Simulation summary

Task: estimate the r2SCAN with spin–orbit coupling result for K3CdZn2F9 [P-3m1, trigonal].
Answer: valence-band spin-splitting energy 0.00 meV, k-linear spin-splitting coefficient of the valence band 0.00 eV Å, magnitude of the conduction-band spin splitting 0.00 meV and CB spin-splitting coefficient α 0.00 eV Å